We ran r2SCAN+rVV10 on In2SiS3 in P-1, triclinic and found that its formation energy from the elements is -0.57 eV/atom.
When InGa3N2As2 in R3m is calculated with PBEsol, the formation energy from the elements is 0.02 eV/atom.
We ran PET-OMAD-S (machine-learned potential) on NbRu2 in P-6m2, hexagonal and found that its formation energy from the elements is 0.06 eV/atom.
When ordered Cd0.5Zn0.5S0.5Se0.5 in P-6m2, hexagonal is calculated with HSE06, the formation energy from the elements is -0.57 eV/atom.
When BaSr2F in Fd-3m, cubic is calculated with r2SCAN+rVV10, the formation energy from the elements is -1.55 eV/atom.
We ran r2SCAN on thortveitite-type In2Ge2O7 in C2/m and found that its formation energy from the elements is -1.84 eV/atom.
When Mg4Pt15Sb in P4/mmm, tetragonal is calculated with r2SCAN, the formation energy from the elements is -0.55 eV/atom.
When Ti6Sn2N in Fm-3m is calculated with r2SCAN, the formation energy from the elements is -0.71 eV/atom.